Calculated properties

Within MS2, YRuGa5 (space group P4/mmm) is found to have a volume of 17.8 Å³/atom.
Ba2Ca2As2O (space group I4/mmm, no. 139) was studied in r2SCAN+rVV10, where its mean on site force constant (Ba) equals 66 N/m, its mean on site force constant (Ca) equals 99 N/m, its mean on site force constant (As) equals 71 N/m and its mean on site force constant (O) equals 101 N/m.